crystal; space group; functional; unit-cell volume [Å³]; number of formula units Z
Th4Cr2Ni2Si6CSe2; I4/mmm; r2SCAN meta-GGA; 616.1; 2